DFT results

At the r2SCAN level, Co₅Ni [P4/mmm] shows a net magnetic moment of 9.98 μB/formula unit.

At the PBE+U level, BaVCrO₄ [Pmmn] shows a magnetic moment of 0.00 μB/formula unit.

At the r2SCAN level, Sc₆Hf₃C₆Sb₂ [P3̄1m] shows a total magnetic moment per formula unit of 0.00 μB.

At the PBEsol level, SrBi₂TiO₆ [P4/mmm] (remark: another spin order may be lower) shows a total magnetic moment per formula unit of 1.96 μB.

At the r²SCAN+U level, SrMnGe₂O₆ [C2/c] shows a total magnetic moment of 0.00 μB per formula unit.

According to r²SCAN+rVV10, CsRaI₃ [P6₃/mmc] has a magnetic moment of 0.00 μB per formula unit.

At the PBEsol level, FePSe [Pmn21] (remark: other calculations of this phase find no net moment) shows a magnetic moment of 0.67 μB/formula unit.

At the r2SCAN level, SrAg2Si2 [I4/mmm] shows a net magnetic moment of 0.00 μB per formula unit.

At the r2SCAN level, KPaO₃ [Pm3̄m] shows a magnetic moment per formula unit of 0.00 μB.

According to revPBE+D3, pseudo-hollandite TlCr₅Se₈ (remark: D3 may have made this false; in its own antiferromagnetic order) has a magnetic moment per formula unit of 0.00 μB.

According to PBEsol+SOC, W₃VS₂Se₄Te₂ [P3m1] (remark: another spin order may be lower) has a magnetic moment of 0.83 μB per formula unit.

At the r²SCAN+D4 level, Cl₂·2H₂O [Cm] shows a total magnetic moment per formula unit of 0.00 μB.

At the r2SCAN level, La₃AuIn₂ [P3̄m1] shows a magnetic moment per formula unit of 0.00 μB.

According to r2SCAN, Sc₂WO₆ [C2/c] has a total magnetic moment per formula unit of 0.00 μ_B.

According to r2SCAN, TiTc₂Se [P4/nmm] has a total magnetic moment of 0.00 μB/formula unit.

According to r2SCAN, Li₃Y₇Ge₂S₈ [P1̄] has a total spin moment of 0.00 μB per formula unit.

At the HSEsol level, Pt3Bi2S2 [I213] shows a total magnetic moment per formula unit of 0.00 μB.

At the r2SCAN level, KTcO(AsO₄) [P1̄] shows a magnetic moment per formula unit of 0.00 μB.

At the r²SCAN+rVV10 level, ZnGe₂I₆ [Fdd2] shows a magnetic moment of 0.00 μB/formula unit.

According to r²SCAN+rVV10, FeSi [P2₁/c] (remark: other calculations of this phase find no net moment) has a magnetic moment per formula unit of 0.96 μB.

At the r2SCAN level, Cu2ZrGeS4 [Pm] shows a total spin moment of 0.00 μB/formula unit.

According to HSE06, Ca₂SiO₄ [Pbam] has a magnetic moment per formula unit of 0.00 μB.

At the r2SCAN level, Li₄FeAl₃O₈ [R3̄m] (remark: another spin order may be lower) shows a total magnetic moment of 5.01 μB per formula unit.

At the r²SCAN+D4 level, HgIBr [Pmmn] shows a net moment per formula unit of 0.00 μB.